## Pt10CdIn (space group Cmmm), +1.6% biaxial strain in the (001) plane
DFT (r2SCAN) results
maximum first-shell bond length around indium: 2.859 angstrom
strain along the (001) plane normal: -2.251 %